According to PBEsol, hexagonal Hg2MgSe3 (space group #186) has a unit cell volume of 335.9 Å³, a number of formula units Z of 2 and a volume per atom of 27.99 Å³.
At the SOGGA level, cubic GaRh3C (space group #221) shows a unit cell volume (Z = 1) of 63.10 Å³ and a volume per atom of 12.62 Å³.
At the PBEsol level, orthorhombic Zn2AlIr6Nb3Ca3 (space group #22) shows a unit cell volume of 1128 Å³ and a number of formula units Z of 4.
At the PET-OMAD-S (machine-learned potential) level, Ti3WCN2 (space group Imm2) shows a unit cell volume of 149.5 Å³, a number of atoms in the cell of 14 and a volume per atom of 10.68 Å³.
According to PBE, monoclinic ordered Ge0.25Si0.75O2 (space group #10) has a unit cell volume of 101.4 Å³ and a number of atoms in the cell of 12.
According to PBEsol, SrAgSb (space group P63/mmc) has a unit cell volume of 164.8 Å³, a number of formula units Z of 2 and a volume per atom of 27.46 Å³.
At the r2SCAN level, tetragonal Li5Na2O2Cl3 (space group #139) shows a unit cell volume (24 atoms) of 334.6 Å³.
According to r²SCAN+SOC, NbTi2Mo5 (space group I4/mmm) has a unit cell volume of 253.8 Å³ and a number of formula units Z of 2.
According to AM05, RhNiCu (space group I4mm) has a unit cell volume of 71.04 Å³ and a number of atoms in the cell of 6.
At the rVV10 level, monoclinic neodymium orthophosphate shows a unit cell volume of 302.2 Å³ and a number of formula units Z of 4.
At the PET-OMat-S (machine-learned potential) level, orthorhombic GaAlZn2Y (space group #28) shows a unit cell volume (Z = 4) of 370.2 Å³.
At the r²SCAN+D3(BJ) level, As2S2Se (space group R3m) shows a unit cell volume (hexagonal axes, Z = 3) of 315.2 Å³.
At the SevenNet-0 (machine-learned potential) level, tetragonal Sn2PbBaO6 (space group #121) shows a unit cell volume (20 atoms) of 287.3 Å³.
According to PET-OMAD-S (machine-learned potential), Cu6SnWSe8 (space group F-43m) has a unit cell volume of 1398 Å³ and a number of atoms in the cell of 64.
According to r2SCAN, monoclinic YBa3N3 (space group #12) has a unit cell volume (Z = 4) of 656.9 Å³ and a volume per atom of 23.46 Å³.
At the PBEsol level, orthorhombic PbGeZrTiO6 (space group #25) shows a unit cell volume (10 atoms) of 134.0 Å³.